Within DFT-PBEsol, monoclinic TiNbCoSi2 in C2/m is found to have a volume of the unit cell (20 atoms) of 273.5 Å³ and a volume per atom of 13.67 Å³.
Within PET-OMAD-S (machine-learned potential), orthorhombic W2MoCo3 in Pmm2 is found to have a volume of the unit cell (6 atoms) of 77.01 Å³.
orthorhombic LaEu2Pd4As4 in Pmmm was studied in DFT-r2SCAN, where its volume of the unit cell equals 230.7 Å³, its number of atoms in the cell equals 11 and its volume per atom equals 20.97 Å³.
Within PET-MAD-S 1.6 (machine-learned potential), CaLa3Te4 in Cmmm is found to have a cell volume of 533.1 Å³, a number of formula units Z of 2 and a volume per atom of 33.32 Å³.
Within DFT-PBEsol, orthorhombic AgAl3 in Cmmm is found to have a unit-cell volume (8 atoms) of 130.2 Å³ and a volume per atom of 16.27 Å³.
orthorhombic LiFe2P2 in Fmmm was studied in DFT-r2SCAN, where its volume of the unit cell equals 249.3 Å³, its number of atoms in the cell equals 20 and its volume per atom equals 12.46 Å³.
Within DFT-r2SCAN, trigonal TaWN in P3m1 is found to have a unit cell volume (Z = 1) of 38.46 Å³.
Within DFT-r2SCAN, tetragonal RbKLaNbO5 in P4/nmm is found to have a conventional cell volume of 313.6 Å³, a number of atoms in the cell of 18 and a volume per atom of 17.42 Å³.
Ra3SrO4 in Cmmm was studied in optB86b-vdW, where its cell volume V (Z = 2) equals 346.9 Å³.
tetragonal CuFeAlS4 in P4_122 was studied in DFT-r2SCAN, where its cell volume V equals 464.2 Å³ and its number of formula units Z equals 4.
monoclinic TaHf2Mo3Al2 in C2 was studied in DFT-HSE06, where its volume of the conventional unit cell equals 273.3 Å³, its number of formula units Z equals 2 and its volume per atom equals 17.08 Å³.
rhombohedral BaAuZn2 in R-3m was studied in DFT-r2SCAN, where its conventional cell volume (hexagonal axes, 12 atoms) equals 300.6 Å³ and its volume per atom equals 25.05 Å³.
Within DFT-PBEsol, cubic Li2CdIn in Fm-3m is found to have a unit cell volume of 285.5 Å³ and a number of formula units Z of 4.
Within DFT-PBEsol, Sn3PtS7Se in R3m is found to have a volume of the unit cell (hexagonal axes, Z = 3) of 828.5 Å³ and a volume per atom of 23.01 Å³.
cubic MgSc7S8 in Fm-3m was studied in DFT-r2SCAN, where its cell volume equals 1131 Å³ and its number of formula units Z equals 4.
trigonal Sr3CaTa2O9 in P-3m1 was studied in MACE-MPA-0+D3(BJ) (machine-learned potential), where its unit-cell volume (15 atoms) equals 213.6 Å³.